First-principles data

We ran r2SCAN on NiRh5Pt4 (P4/mmm) and found that its Ni 3d partial density of states at the Fermi level per eV per Ni atom is 0.91, its Rh 4d partial density of states at the Fermi level per eV per Rh atom is 1.49 and its Pt 5d partial density of states at the Fermi level per eV per Pt atom is 1.13.
When Na<sub>2</sub>PRb (Fm-3m, cubic) is calculated with DD-r2SCANH, the calculated minimum direct band gap is 2.063 eV.
When CaLaSeTe (P4mm, tetragonal) ((4,4) superlattice) is calculated with HSE06, the DOS within ~0.4 eV of E<sub>F</sub> is 0.318 states/eV per atom.
We ran r2SCAN+rVV10 on Pb(NH3)2Cl2 (C2/m) (remark: has imaginary modes) and found that its most imaginary phonon frequency is -32 1/cm, its ω<sub>max</sub> is 3528 1/cm and its highest LO phonon frequency at Γ is 3528 1/cm.
We ran r2SCAN on InIrO<sub>4</sub> (P2/c, monoclinic) (600 K) and found that its lattice contribution to the thermal conductivity is 6.2 W/(m·K), its lattice thermal conductivity without isotope scattering is 6.2 W/(m·K), its κ<sub>ph</sub> with boundary scattering for 100 nm grains is 4.5 W/(m·K), its lattice thermal diffusivity is 1.9 mm²/s, its constant-volume volumetric heat capacity ρc_v is 3.26 MJ/(m³ K) and its anharmonic phonon line width in % of frequency (heat-capacity-weighted average) is 2.6.
We ran HSE06 on the germanium-hafnium pair (GeY–HfY) in bixbyite yttria and found that its binding energy E<sub>b</sub> for (Ge<sub>Y</sub>–Hf<sub>Y</sub>)<sup>••</sup> from Ge<sub>Y</sub><sup>•</sup> + Hf<sub>Y</sub><sup>•</sup> (energy released on pairing) is -0.08 eV and its binding energy E<sub>b</sub> for (Ge<sub>Y</sub>–Hf<sub>Y</sub>)<sup>×</sup> from Ge<sub>Y</sub>′ + Hf<sub>Y</sub><sup>•</sup> (energy released on pairing) is 0.58 eV.
When Au<sub>4</sub>LaSn<sub>6</sub> (I-42m, tetragonal) is calculated with r2SCAN, the width of the hyperbolic region is 0.00 eV and the mean ε2 over 800–2500 nm (interband only, no Drude term) is 62.
We ran r2SCAN+rVV10 on I-4 Ni3P(110) on R-3m Y2C(0001) and found that its ideal work of separation (W<sub>sep</sub>) is 3.15 J m-2, its minimum interfacial distance is 2.66 Å and its ΔΦ (Ni<sub>3</sub>P relative to Y<sub>2</sub>C) is 0.88 eV.
We ran r2SCAN+rVV10 with HSE06 band edges on magnesium replacing gallium (MgGa) in ClGaTe (Pnnm, orthorhombic) (in the growth environment that most promotes this defect) (remark: further charges may be stable) and found that its energy of formation for net charge 0 with the electron chemical potential at the VBM is 2.12 eV and its energy of formation for net charge -1 with the electron chemical potential at the VBM is 3.06 eV.
When Y2Mn4Ga3C3 (C2) is calculated with r2SCAN, the magnetization is 0.14 T and the spin polarization at E<sub>F</sub> is 8 %.
We ran r2SCAN+rVV10 on the Li<sub>2</sub>Te(110) [Fm-3m]/BaS(100) [Fm-3m] interface and found that its ideal work of separation (W<sub>sep</sub>) is 0.548 J m-2, its minimum interfacial distance is 2.53 Å and its potential step due to the interface dipole is 1.56 eV.
When Sr8Rh3RuO16 (I-4) is calculated with r2SCAN, the 16 component of the elastic stiffness tensor in Voigt notation is -2.7 GPa.
When As<sub>2</sub>Fr<sub>3</sub>Tl (Ibam, orthorhombic) is calculated with r2SCAN+rVV10, the energy above the hull (EAH) is 21 meV per atom, the density is 6.67 g/cm³ and the ΔE<sub>f</sub> with SOC is -0.436 eV per atom.
When Ag<sub>4</sub>HfMg (Cmmm, orthorhombic) is calculated with HSE03, the V/N is 18 A^3/atom.
We ran r2SCAN on Ni3Sn-type Ni<sub>3</sub>Zr and found that its Δa/a (%) per 1% ΔV/V is 0.36 and its percent expansion of the c axis for 1% volume expansion is 0.29.
We ran r2SCAN on La<sub>2</sub>O<sub>10</sub>Th<sub>2</sub>U (R-3m, rhombohedral) and found that its signed distance to the hull of all other phases (positive above) is 1 meV per atom.